Calculated properties

[DFT (r2SCAN)] Fe1 N2 Sr2 (C2/m): volume of the conventional unit cell (20 atoms) = 366.2 Å³, volume per atom = 18.31 Å³
[DFT (r2SCAN)] Cd1 Li2 S4 Sn1 (Pmn21): volume of the conventional unit cell = 365.4 Å³, number of atoms in the cell = 16
[DFT (LDA)] normal spinel magnesium thioindate: volume of the conventional unit cell = 1229 Å³, number of formula units Z = 8, volume per atom = 21.95 Å³
[DFT (LDA)] LiNiF4 (Cmmm): volume of the conventional unit cell (Z = 2) = 113.4 Å³
[DFT (r2SCAN)] Cr1 Ge3 Ti4 (I4/mcm): volume of the conventional unit cell (32 atoms) = 492.2 Å³
[HSE03] Hf1 In1 Nb1 (I4mm): volume of the conventional unit cell = 122.7 Å³, number of atoms in the cell = 6
[DFT (r2SCAN)] KLiBe2As2 (P4mm): volume of the conventional unit cell = 115.9 Å³, number of formula units Z = 1
[DFT (r2SCAN)] Mn1 O6 Re1 Sr2 (Fm-3m) (remark: doubtful): volume of the conventional unit cell = 496.8 Å³, number of atoms in the cell = 40
[PW91] Na4HF3 (Pm-3m): volume of the conventional unit cell (8 atoms) = 104.0 Å³
[DFT (PBEsol)] Ge6 Ti2 W1 (C222): volume of the conventional unit cell = 273.9 Å³, number of atoms in the cell = 18
[DFT (r2SCAN)] Hf5 N8 Sc2 Zr1 (I4/mmm): volume of the conventional unit cell = 368.4 Å³, number of formula units Z = 2
[DFT (r2SCAN)] KScTe2 (R-3m): volume of the conventional unit cell (hexagonal axes, Z = 3) = 391.1 Å³, volume per atom = 32.59 Å³
[DFT (r2SCAN)] Ir2 Sn1 Zr2 (P4/mbm): volume of the conventional unit cell (Z = 2) = 190.0 Å³, volume per atom = 19.00 Å³
[DFT (r2SCAN)] As1 Cu3 S3 Se1 (Amm2): volume of the conventional unit cell (Z = 4) = 604.4 Å³
[DFT (r2SCAN)] C4 Tl6 Zr5 (P-3m1): volume of the conventional unit cell (15 atoms) = 295.9 Å³
[PET-OMat-S (machine-learned potential)] P1 Pd1 Zr1 (P-62m): volume of the conventional unit cell = 145.4 Å³, number of atoms in the cell = 9
[DFT (r2SCAN)] In5 N4 P1 (I-4m2): volume of the conventional unit cell = 347.3 Å³, number of formula units Z = 2
[HSEsol] CaCu2TeBr2 (P-3m1): volume of the conventional unit cell = 328.2 Å³, number of formula units Z = 2
[PBE+D3] CsCl-type CaHg (Pm-3m): volume of the conventional unit cell (Z = 1) = 52.96 Å³
[HSE06+D3] S1 Si2 (P63/mmc): volume of the conventional unit cell (6 atoms) = 128.0 Å³, volume per atom = 21.34 Å³
[DFT (r2SCAN)] Al8 In8 S9 Se7 (P-1): volume of the conventional unit cell = 1739 Å³, number of formula units Z = 2, volume per atom = 27.17 Å³
[hybrid DFT (HSE06)] C1 La2 N1 Ni4 Sb2 (C2/m): volume of the conventional unit cell = 328.5 Å³, number of formula units Z = 2
[r2SCAN+rVV10] Ca1 La2 Te4 (I-42d): volume of the conventional unit cell = 896.8 Å³, number of atoms in the cell = 28
[DFT (r2SCAN)] Rh2CdHg3 (Cmmm): volume of the conventional unit cell (12 atoms) = 215.7 Å³, volume per atom = 17.98 Å³
[DFT (PBEsol)] GaAl2As3 (Imm2): volume of the conventional unit cell (12 atoms) = 275.9 Å³
[DFT (LDA)] Mo1 Nb1 (R-3m): volume of the conventional unit cell (hexagonal axes, Z = 3) = 99.08 Å³
[DFT (r2SCAN)] Fe2 Ti13 (P-1): volume of the conventional unit cell (15 atoms) = 244.9 Å³
[PBEsol+D3(BJ)] Cu1 O2 Rb5 Te1 (P4/mmm): volume of the conventional unit cell = 273.9 Å³, number of formula units Z = 1, volume per atom = 30.43 Å³
[TM] Al1 As3 B1 Ga1 (P3m1): volume of the conventional unit cell (Z = 1) = 117.3 Å³
[HSE12] Au3 Pd1 Pt2 (P-3m1): volume of the conventional unit cell = 194.0 Å³, number of atoms in the cell = 12
[r2SCAN+D3(BJ)] oxygen difluoride (Pnma) (remark: doubtful: the pseudopotential, basis or grid may have caused an error): volume of the conventional unit cell (Z = 4) = 156.9 Å³, volume per atom = 13.08 Å³
[DFT (r2SCAN)] Os2 Pa1 (Fd-3m): volume of the conventional unit cell = 430.6 Å³, number of atoms in the cell = 24, volume per atom = 17.94 Å³